Calculated properties

With r2SCAN meta-GGA, we obtain for AlB2-type MgB2 (space group P6/mmm) a cell volume V (Z = 1) of 28.65 Å³.

Calculations on CuAgMgSiSe2Te2 (space group C2) with HSE06 hybrid DFT yield a unit cell volume of 423.6 Å³, a number of formula units Z of 2 and a volume per atom of 26.47 Å³.

With DFT (PBEsol), we obtain for Mn4FePd3 (space group Pmmm) a volume of the conventional unit cell of 108.7 Å³ and a number of atoms in the cell of 8.

Calculations on La2Pt (space group No. 140) with DFT-LDA yield a unit cell volume (Z = 4) of 324.8 Å³.